cubic AlSb (110)/cubic BP (110) interface by r²SCAN+rVV10 => ideal work of separation (W_sep) 1.34 J m⁻², shortest interatomic distance across the interface 2.34 Å, interfacial dipole -0.67 eV
Pm-3m BaNbO3(110) on Cc BiScO3(010) by r²SCAN+rVV10 (remark: this method failed a lab check: work of separation) => ideal work of separation (W_sep) 2.37 J m⁻²
R-3m RbHoSe2(10-11) on P21/m TiS3(001) by r²SCAN+rVV10 => ideal work of separation (W_sep) 0.26 J m⁻², shortest interatomic distance across the interface 3.41 Å, interfacial dipole -0.95 eV
Pm-3m SmRh(111) on R-3m SrSn2As2(0001) by r²SCAN+rVV10 => ideal work of separation (W_sep) 2.00 J m⁻², shortest interatomic distance across the interface 2.53 Å, contact potential difference -0.01 eV
hexagonal ZrB₂ (0001)/cubic Au (111) interface, coincidence cell 4 by r²SCAN+rVV10 => ideal work of separation (W_sep) 4.02 J m⁻², shortest interatomic distance across the interface 2.73 Å, contact potential difference -0.500 eV
hexagonal Sr (0001)/tetragonal Nb₃Si₂ (111) interface by r²SCAN+rVV10 => ideal work of separation (W_sep) 1.93 J m⁻², shortest interatomic distance across the interface 2.94 Å, contact potential difference -2.03 eV
cubic CaSe (100)/hexagonal Na₃As (0001) interface by r²SCAN+rVV10 => ideal work of separation (W_sep) 0.506 J m⁻², shortest interatomic distance across the interface 2.74 Å, interfacial dipole 0.914 eV
Fm-3m HfO2(111) on C2/m ZnV2O6(201) by r²SCAN+rVV10 => ideal work of separation (W_sep) 1.07 J m⁻², shortest interatomic distance across the interface 1.94 Å, interfacial dipole -1.25 eV
tetragonal ZnSnP₂ (100)/cubic Si (100) interface, coincidence cell 3 by r²SCAN+rVV10 => ideal work of adhesion 1.58 J m⁻², shortest interatomic distance across the interface 2.29 Å, interfacial dipole 0.32 eV
tetragonal LaSF (001)/tetragonal ZnGeAs₂ (100) interface by r²SCAN+rVV10 => ideal work of separation (W_sep) 0.807 J m⁻², shortest interatomic distance across the interface 2.44 Å, interfacial dipole 0.0342 eV
tetragonal MgF₂ (101)/rhombohedral CdCN₂ (011̄2) interface by r²SCAN+rVV10 => ideal work of separation (W_sep) 0.527 J m⁻², shortest interatomic distance across the interface 2.23 Å, interfacial dipole 0.738 eV
orthorhombic LaScO₃ (001)/trigonal Ge₃N₄ (101̄0) interface by r²SCAN+rVV10 => ideal work of separation (W_sep) 1.98 J m⁻², shortest interatomic distance across the interface 1.78 Å, interfacial dipole -1.90 eV